## TiMo3 in Immm
r2SCAN, from the optical spectrum results
plasma frequency of the conduction electrons: 6.17 eV

## Mg2NiAuN in P4/mmm
r²SCAN results
absolute value of the spin moment μ_S at the Ni site (SOC included): 0.50 μB
absolute value of the spin moment μ_S at the N site (SOC included): 0.19 μB

## CsRbMn2Zn2As4 in C222
r²SCAN results
cell volume per atom: 25.5 Å³/atom

## Gd3Au3Bi4 in I-43d, at 600 K
r2SCAN+rVV10 results
frequency below which phonons contribute 50% of κ_L: 22 cm-1
frequency below which phonons contribute 90% of κ_L: 57 cm-1

## La2Cu0.75Pd0.25O4 in I4/mmm, randomly substituted solid solution
r²SCAN results
cell volume per atom: 14.5 Å³/atom

## BaAg2SnSeS3 in P1, Dy at the Ag position, site 1a at 0.39 0.36 1.0, in the growth that favours it most
r2SCAN+rVV10 with HSE06 band edges results
defect formation energy at the valence band maximum (q = +2): 1.69 eV
defect formation energy at the valence band maximum (q = 0): 2.56 eV

## Sr2Au3Zn4Al in P-4m2
r²SCAN results
unsigned quadrupole coupling constant (QCC) of Al: 5.77 MHz
highest ν_NQR(Al): 1.73 MHz

## C4H6Cl10Si4 in P-1, at 8 GPa
PET-OMAD-S+D3(BJ) (machine-learned potential) results
remark: without LO-TO splitting
highest Γ-point phonon frequency: 3054 cm-1

## KLuO2 in P63/mmc, on the lattice of KYO2
r2SCAN+D3(BJ)-ATM results
lowest ω_opt(Γ) (< 0 if imaginary): 39.06 cm-1
mean electronic dielectric constant ε_∞: 3.410
directionally averaged long-wavelength refractive index: 1.847
optical birefringence (extraordinary minus ordinary): -0.151

## Ga2Se5 in C2/m
r2SCAN with independent particles and HSE06's gap, at 589 nm results
optical birefringence at λ = 589 nm (provided ħω is below the direct bandgap): 1.704
index of refraction at λ = 589 nm (if hν is below the direct bandgap): 3.89

## Pd8AuGe2 in Immm
r²SCAN results
reflectance at 450 nm: 56 %
reflectance at 550 nm: 60 %
reflectance at 633 nm: 65 %
reflectance at 650 nm: 65 %

## ScPdGa in P-62m
GGA-PBEsol results
DOS near E_F (about ±0.2 eV): 0.660 states/eV per atom

## zircon-type NbBO4, hole transport
r2SCAN+SOC results
(PF/τ)_max (300 K): 9.9 ×10¹⁰ W/(m K² s)
(PF/τ)_max (600 K): 24 ×10¹⁰ W/(m K² s)
(PF/τ)_max (900 K): 42 ×10¹⁰ W/(m K² s)

## ScCuSn in F-43m, (111) surface
r²SCAN results
γ_surf: 1.57 J/m^2

## CaHfTi2O7 in P-1, Al at the Ti position, site 2i at 0.37 0.13 0.75
r2SCAN with HSE06 band edges results
number of unpaired spins in charge state +1: 0.00
number of unpaired spins in charge state 0: 1
number of unpaired spins in charge state -1: 0.00

## PdNi2AgSn2 in Cmmm, +2.4% biaxial strain in the (100) plane
optB88-vdW results
lowest ω_opt(Γ) (< 0 if imaginary): 19.02 cm-1

## InCl3 in C2/m
r2SCAN+rVV10 results
largest phonon frequency in the Brillouin zone: 304 cm-1
highest LO phonon frequency at Γ: 301 cm-1
first moment of the normalized phonon density of states: 169 cm-1
Debye temperature θ_D from the average phonon frequency: 323 K
widest gap in the phonon density of states: 17 cm-1
zero-point energy (ZPE): 31.4 meV/atom

## Zr5Ni4Al in P4/m
r²SCAN results
largest phonon frequency in the Brillouin zone: 301 cm-1
first moment of the normalized phonon density of states: 162 cm-1
Debye temperature θ_D from the average phonon frequency: 310 K
widest gap in the phonon density of states: 32 cm-1
zero-point energy (ZPE): 30.1 meV/atom
specific heat at constant volume at 298 K: 0.328 J/g·K

## 1T-HfS2 in P-3m1
rev-vdW-DF2 results
effective mass of electrons: 0.56 m_0

## K3Er3ZrSe8 in R-3m
r2SCAN+rVV10 results
effective mass of electrons: 0.85 m_0

## In2TeSe4 in I4/m
r2SCAN+rVV10 results
density: 5.61 g/cc
energy above the convex hull of competing phases: -2 meV/atom
cohesive energy of the solid: 3.15 eV atom⁻¹

## Mg4In5Sn2 in P2/m
r²SCAN results
elastic stiffness constant C46: 1.4 GPa

## Sc2As in P-62m
r²SCAN results
3d orbital population per Sc atom (occupied states): 2.0
occupied Sc 3d band centre relative to E_F: -1.69 eV
4s orbital population per As atom (occupied states): 1.5
occupied As 4s band centre relative to E_F: -11.65 eV
4p orbital population per As atom (occupied states): 4.0
occupied As 4p band centre relative to E_F: -3.73 eV

## Pa3B2C4 in Immm
r²SCAN results
real permittivity ε′ at 633 nm: 7.8
dielectric loss factor ε″ at 633 nm wavelength: 18